Simulation summary

ordered ZnTe0.5S0.5 (P-4m2), n-type carriers | r2SCAN + SOC | thermoelectric power at room temperature and a carrier density of 1e+18 cm⁻³ -268 μV K⁻¹ | thermoelectric power at room temperature and a carrier density of 1e+19 cm⁻³ -104 μV K⁻¹ | thermoelectric power at room temperature and a carrier density of 1e+20 cm⁻³ -30 μV K⁻¹
Zn2Ni15Ca2 (R-3m) | DFT-r2SCAN | volume dependence of the magnetic moment, ∂ln m/∂ln V 1.30 | inverse volume compressibility 148 GPa
SnCdAg2Se3S (Cm), N_Se, site 4b at 0.12 0.24 0.74, in the growth that favours it most | r2SCAN+rVV10 with HSE06 band edges (remark: further charges may be stable) | ΔEf(q = +1) with the Fermi energy at the VBM 4.33 eV | ΔEf(q = -1) with the Fermi energy at the VBM 4.11 eV
Sr3P2F (C2/c) | r2SCAN + SOC | energy separation of the spin-split valence bands 0.00 meV | valence-band spin-splitting coefficient α 0.00 eV Å | conduction-electron spin splitting 0.00 meV | conduction-band spin-splitting constant α 0.00 eV Å
PtPdSe2 (Pmmm), temperature: 300, grain: 50 | Boltzmann equation in PET-MAD, on a structure that the potential relaxed and DFT didn't | off-diagonal fraction κOD/κL at room temperature (phonon Boltzmann transport, MLFF) 0.22 % | four-phonon scattering rate normalized to the total rate for heat-carrying phonons at room temperature (BTE with MLP force constants) 8.7 % | phonon MFP at 50% of cumulative κL at room temperature from the Boltzmann transport equation with an MLIP 78.8 nm | κL along a at room temperature (MLIP, BTE) 24.40 W m⁻¹ K⁻¹ | κph,b (300 K, MLIP + BTE) 21.51 W m⁻¹ K⁻¹ | c-axis lattice thermal conductivity at room temperature from the Boltzmann transport equation with a machine-learned potential 15.80 W m⁻¹ K⁻¹
MoW3Cu4O16 (P1) | DFT-r2SCAN | theoretical E_gap 1.24 eV
FeLi2F4 (P2_1/c) | r2SCAN+U | cell volume per atom 10.5 Å³/atom
Ca2MgPt4Ge3 (P-4m2), -3% biaxial strain in the (110) plane | HISS | theoretical E_gap 0.00 eV
SnAg8 (I4/mmm) | DFT-PBEsol (remark: without LO-TO splitting) | highest phonon wavenumber at q = 0 (without LO–TO splitting) 150 cm^-1
CsRbIn2I8 (R-3) | r2SCAN+rVV10 | Cs 5p PDOS per atom integrated over occupied states 6.0 | occupied Cs 5p band centre relative to the VBM -7.27 eV | Rb 4p PDOS per atom integrated over occupied states 6.0 | occupied Rb 4p band centre relative to the VBM -9.85 eV | In 5s PDOS per atom integrated over occupied states 1.0 | occupied In 5s band centre relative to the VBM -5.51 eV
BaLa2Mn2O7 (I4/mmm) | r2SCAN+U | interband ε2 averaged over 800–2500 nm 4.9
AlAg2 (Cmmm), -0.5% uniaxial strain along [010] | SevenNet-l3i5 (machine-learned potential) | cell volume per atom 17.2 Å³/atom
Sr2VO3(PO4) (Cm) | DFT-r2SCAN | elastic constant C46 26.1 GPa
Sr2Ni3 (Immm), (100) surface, 6.3 Å film | DFT-HSE06 (remark: doubtful: it includes the strain energy of another functional's geometry) | surface energy γ 0.76 J/m2
MoHf2Si2 (P4/mbm) | the bands' velocities (r2SCAN, with PBEsol's spin-orbit correction) | plasma energy ħω_p calculated with r2SCAN, including any SOC shift 2.33 eV
Co6Ge5 (C2/m) | DFT-r2SCAN | theoretical E_gap 0.00 eV
NpU2O6 (P-3m1) | DFT-HSE06 | theoretical direct band gap 1.74 eV
RbMoCl6 (C2/c) | r2SCAN+U+rVV10 | cell volume per atom 26.0 Å³/atom
Ge2ScSbSe5 (R3m) | r2SCAN+rVV10 | elastic stiffness constant C44 13.32 GPa | ν (Hill average) 0.275
TiCl2 (titanium dichloride) (R3m), 2D form, 4 layers | r2SCAN+rVV10 | cleavage energy 0.29 J/m2
InGd3O6 (Cmc2_1) | r2SCAN and HSE06 | wavenumber of the most intense infrared band 272 cm^-1 | band strength A of the most intense IR absorption 1793 km/mol | total intensity of the IR-active modes 7678 km/mol | highest polar longitudinal optical phonon frequency 646 cm^-1
Zr3Co2Au (P4/mmm) | DFT-r2SCAN | net magnetic moment μ 0.00 μB per atom
norrishite (Mn2LiKSi4O12), at 300 K | r2SCAN+U | lattice thermal conductivity κL in the a direction 8.3 W m⁻¹ K⁻¹ | κph ∥ b 8.2 W m⁻¹ K⁻¹ | κL,c 1.0 W m⁻¹ K⁻¹
beta-silicon nitride (P6_3/m), Al_Si-Hf_Si associate | DFT-r2SCAN | (0/-) charge transition level above the VBM 0.25 eV